First-principles data

tetragonal francium sodium fluoride Fr3Na2F5 in I4/mmm, #139 by DFT-r2SCAN -> conventional cell volume 445.6 Å³, number of formula units Z 2
rhombohedral intermetallic Hf2ZnAl3 in R-3m, #166 by DFT-r2SCAN -> cell volume V (hexagonal axes, 18 atoms) 302.0 Å³
double half-Heusler InNi2SbTi2 by DFT-r2SCAN -> cell volume V (24 atoms) 411.5 Å³
cubic cesium potassium rhodium fluoride CsK2RhF6 in F-43m, #216 by DFT-r2SCAN -> cell volume 717.6 Å³, number of formula units Z 4, volume per atom 17.94 Å³